First-principles data

Q: What does r2SCAN+rVV10 give for calcium magnesium sulfide (CaMgS₂) [P3m1, #156]?
A: The unit cell volume (Z = 1) is 92.96 Å³ and the volume per atom is 23.24 Å³.

Q: What does r²SCAN give for scandium hafnium iridium silicide (ScHf₉Ir₃Si) [P6₃/mmc, #194]?
A: The unit cell volume is 548.8 Å³ and the number of formula units Z is 2.

Q: What does r2SCAN+D3(BJ)-ATM give for strontium tin fluoride (SrSnF₆) [P312, #149]?
A: The unit cell volume (8 atoms) is 134.5 Å³.

Task: estimate the r2SCAN+rVV10 result for cesium actinium oxide (CsAcO₂) [R3̄m, #166].
Answer: unit cell volume (hexagonal axes, Z = 3) 270.1 Å³

Q: What does WC give for BaGa2B2Se7 [R32]?
A: The unit cell volume (hexagonal axes, Z = 3) is 1163 Å³.

Q: What does DFT-LDA give for RbNa₂Au₃Bi₂ intermetallic [R3̄m, #166]?
A: The unit cell volume (hexagonal axes) is 616.3 Å³ and the number of formula units Z is 3.

Q: What does r²SCAN give for ZnHg₃STe₃ [R3m, #160]?
A: The unit cell volume (hexagonal axes) is 746.7 Å³ and the number of atoms in the cell is 24.

Q: What does SevenNet-0 (machine-learned potential) give for SnPb3CGe3 [Cm]?
A: The unit cell volume is 462.8 Å³ and the number of formula units Z is 2.

Q: What does GGA-PBE give for lanthanum yttrium aluminum oxide (LaYAl₂O₆) [R32, #155]?
A: The unit cell volume (hexagonal axes) is 324.6 Å³ and the number of formula units Z is 3.

Q: What does PET-OMat-S (machine-learned potential) give for potassium thallium bismuth hydride (KTlBiH) [P3m1, #156]?
A: The unit cell volume is 128.7 Å³ and the number of atoms in the cell is 4.

Q: What does r²SCAN give for Ba2Mg3ZnGe4 [P-4m2]?
A: The unit cell volume is 238.9 Å³ and the number of formula units Z is 1.

Q: What does SevenNet-0 (machine-learned potential) give for NiPdGe [P4/nmm]?
A: The unit cell volume (Z = 2) is 83.29 Å³.

Q: What does r²SCAN give for Hg₂PCl₂ [C2/m, #12]?
A: The unit cell volume is 481.2 Å³, the number of formula units Z is 4 and the volume per atom is 24.06 Å³.

Q: What does MACE-MPA-0 (machine-learned potential) give for La₂NiAl₈ intermetallic [P4/mmm, #123]?
A: The unit cell volume is 219.5 Å³ and the number of formula units Z is 1.

Q: What does r²SCAN give for hafnium oxide (Hf₆O) [R3̄, #148]?
A: The unit cell volume (hexagonal axes, 21 atoms) is 407.8 Å³.

Q: What does r²SCAN give for K₃Au₃Ga intermetallic [C2/m, #12]?
A: The unit cell volume is 805.8 Å³ and the number of formula units Z is 4.

Q: What does r²SCAN give for strontium copper oxide (Sr₂Cu₂O₅) [P4/mmm, #123]?
A: The unit cell volume is 111.2 Å³ and the number of formula units Z is 1.

Task: estimate the GGA-PBEsol result for AgTaW₂Mo₄ intermetallic [P4/mmm, #123].
Answer: unit cell volume (8 atoms) 126.8 Å³ and volume per atom 15.85 Å³

Task: estimate the PET-OMat-S (machine-learned potential) result for Ni₆CuAgAl₄ intermetallic [I4/mmm, #139].
Answer: unit cell volume (24 atoms) 294.1 Å³

Task: estimate the HSE result for hafnium cobalt nickel germanide (Hf₂CoNiGe₄) [Pm, #6].
Answer: unit cell volume (Z = 1) 122.7 Å³

Task: estimate the r2SCAN+rVV10 result for KBO₄H₄ [I4₁/a, #88].
Answer: unit cell volume (40 atoms) 362.0 Å³

Task: estimate the PBEsol, at 300 K with vibrations, on the crystal relaxed again in that result for α-Sn [Fd-3m].
Answer: unit cell volume 281.3 Å³ and number of atoms in the cell 8

Task: estimate the MACE-MPA-0 (machine-learned potential) result for Ba₃SiO [I4/mcm, #140].
Answer: unit cell volume 626.1 Å³ and number of atoms in the cell 20

Task: estimate the SOGGA11 result for IrAl3 [Cmcm].
Answer: unit cell volume 250.1 Å³ and number of atoms in the cell 16